First-principles data

## monoclinic Zn3Be2Te5 [C2]
HSE06 hybrid DFT results
ΔE_f: -0.56 eV atom⁻¹